Crystal & Space group & Theory & Result \\
\hline
LaB2C2 & I4/mcm & r2SCAN & unit cell volume 232.2 Å³; number of atoms in the cell 20 \\
SrCdSCl2 & P2/m & rVV10 & unit cell volume 263.5 Å³; number of formula units Z 2; volume per atom 26.35 Å³ \\
PbCdSeTe & R3m & rev-vdW-DF2 & unit cell volume (hexagonal axes, Z = 3) 353.0 Å³ \\
BaPbRuGe2 & I4mm & vdW-DF2 & unit cell volume 271.9 Å³; number of formula units Z 2 \\
GaIn₃As₃Sb & Amm2 & r2SCAN & unit cell volume (16 atoms) 457.4 Å³ \\
MoCo2B4 & Immm & PBEsol & cell volume (14 atoms) 112.8 Å³ \\
In₂KCSb & P4mm & TPSS & cell volume V (Z = 1) 143.3 Å³ \\
InCdNiLi & F4̄3m & PBE & unit cell volume 260.1 Å³; number of formula units Z 4 \\